Calculated properties

Crystal  Symmetry  System  Method  Remark  Result  lab value
Co7 Cu4 Li1  Pmm2  -  SevenNet-0 (machine-learned potential)  -  min. optical phonon freq. at Γ (imag. as negative) 66.73 1/cm  -
chalcopyrite ZnGeAs2  -  antimony-on-germanium substitution (Sb_Ge)  r2SCAN with HSE06 band edges  further charges may be stable  transition level ε(+/0) measured from the VBM 1.03 eV; transition level ε(+/0) measured down from the CBM 0.00 eV  -
Mo2W2Ir2PtAg  Pmm2  1 + 1 superlattice  rSCAN  doubtful: it includes the strain energy of another functional's geometry  ΔE_f -0.1 eV/atom  -
beta-NiMn  -  uniaxial strain ∥ [111]: +3%  WC  -  calculated E_g 0.0 eV  unstrained NiMn (L1_0, P4/mmm): band gap 0 eV (a metal, no gap)